Calculated properties

compound & space group & theory & result \\
\hline
CuMnCl$_3$ & No. 62 & r2SCAN+U+rVV10 & unit cell volume 425.0 Å³; number of atoms in the cell 20 \\
YAlC & Cmcm & r2SCAN & unit cell volume 214.9 Å³; number of formula units Z 4 \\
potassium monoferrite & No. 33 & r2SCAN+U & unit cell volume (16 atoms) 257.4 Å³; volume per atom 16.09 Å³ \\
MoCo & No. 221 & EAM (force field) & unit cell volume (Z = 1) 27.40 Å³ \\
ScAlN$_2$ & No. 59 & MACE-MPA-0 (machine-learned potential) & unit cell volume 80.45 Å³; number of formula units Z 2 \\
InGaB$_3$As$_5$ & No. 8 & PBEsol & unit cell volume 351.2 Å³; number of formula units Z 2 \\
CaY$_2$MgO & No. 123 & r2SCAN & unit cell volume 116.0 Å³; number of formula units Z 1; volume per atom 23.20 Å³ \\
Cs₂In₄KO₄Rb & P1 & LDA & unit cell volume 288.6 Å³; number of atoms in the cell 12 \\
MgPt$_2$Ga & No. 69 & r2SCAN & unit cell volume 238.9 Å³; number of formula units Z 4 \\
nickel monoselenide & No. 12 & r2SCAN+rVV10 & unit cell volume 142.5 Å³; number of formula units Z 4; volume per atom 17.81 Å³ \\
Sr2Pt4Ge3P & P-4m2 & r2SCAN & unit cell volume 194.1 Å³; number of atoms in the cell 10 \\
Sr$_2$SnTe$_3$ & No. 15 & HSE06 & unit cell volume (24 atoms) 871.9 Å³ \\
V$_5$Mn$_2$Zn$_3$ & No. 51 & r2SCAN & unit cell volume 1082 Å³; number of formula units Z 8; volume per atom 13.53 Å³ \\
SnGe$_4$C & No. 156 & r2SCAN & unit cell volume 126.7 Å³; number of atoms in the cell 6 \\
Ba$_2$SiSe$_4$ & No. 40 & r2SCAN+rVV10 & unit cell volume 882.0 Å³; number of atoms in the cell 28; volume per atom 31.50 Å³ \\
Ti$_4$S$_3$O$_3$ & No. 5 & PBEsol & unit cell volume (Z = 2) 278.4 Å³; volume per atom 13.92 Å³ \\
half-Heusler TiCoSn & - & PET-OMat (a learned potential that was trained on PBE), at its own relaxed structure and not DFT's & unit cell volume 211.1 Å³; number of formula units Z 4 \\
InSi$_2$PO$_8$ & No. 119 & vdW-DF-C09 & unit cell volume (24 atoms) 237.7 Å³; volume per atom 9.904 Å³ \\
Tl$_5$Tm$_2$Bi$_3$Te$_{10}$ & No. 166 & r2SCAN+rVV10 & unit cell volume (hexagonal axes) 2053 Å³; number of atoms in the cell 60 \\
NH4(Cl2)2Cl & I-42m & optB86b-vdW & unit cell volume (Z = 2) 384.8 Å³ \\
B1 barium monotelluride & - & r2SCAN+rVV10 & unit cell volume 345.4 Å³; number of atoms in the cell 8 \\
NbAs & I41md & LDA & unit cell volume (8 atoms) 136.6 Å³ \\
L12 ScIr3 & Pm-3m & r2SCAN & unit cell volume (4 atoms) 60.12 Å³ \\
YSc2InN4 & I4/mmm & r2SCAN & unit cell volume 202.4 Å³; number of atoms in the cell 16; volume per atom 12.65 Å³ \\